DFT results

LiGaSe2 (space group Ibam); r²SCAN+D3(BJ); average electron effective mass 0.42 m_0
GeVO4F (space group P21/m, monoclinic); r2SCAN; electronic part of the relative permittivity at the r²SCAN level 3.86
Ba3NaSbO6 (space group R-3c, rhombohedral); HSE06; calculated smallest direct gap 4.88 eV; calculated band-gap energy (incl. SOC) 4.74 eV; crystal density 5.97 g/cm3; decomposition energy ΔEd (compound minus competing phases) -103 meV atom⁻¹
Sr2AuZnN (space group P21/m); r2SCAN; plasma frequency ωp 2.26 eV; Fermi-surface rms average of vF 3.67 ×10⁵ m/s; λ × ρ0 38.6 ×10⁻¹⁶ Ω m²; lowest plasma frequency ωp 1.23 eV; ħω_p (max) 3.08 eV; resistivity–mean free path product along the best axis 23.1 ×10⁻¹⁶ Ω m²
Fe5O2F8 (space group P21); r²SCAN+U; energy above the convex hull 37 meV atom⁻¹; crystal density 4.38 g/cm3
SnSc2S4 (space group C2/m, monoclinic); r²SCAN+rVV10; mean atomic volume 23 Å3/atom
BiYbCl6 (space group C2, monoclinic); r²SCAN+rVV10; E_form -1.8 eV atom⁻¹
Gd(SH)2Br (space group P21/m); r²SCAN+rVV10; mean atomic volume 20 Å3/atom
CsAtF (space group I4/mmm, tetragonal); HSE06; calculated VBM–CBM gap 2.1 eV
Cu2SrO2 (space group I41/amd, tetragonal), Tm-for-Sr substitution (Tm(Sr)); HSE06 (remark: further charges may be stable; 4f levels left out); ε(+1/-1) − Ev 3.14 eV; Ec − ε(+1/-1) 0.05 eV
cubic ZnS(110) covered by ZnF2(110); r²SCAN+rVV10; interface separation energy 0.763 J/m²; shortest film–substrate distance 1.93 angstrom; interface dipole (ID) 0.507 eV
InZrRu2 (space group Fm-3m, cubic); r2SCAN; In 5p electron count per atom (filled states) 2.1; DOS-weighted average of E − EF over occupied In 5p states -2.87 eV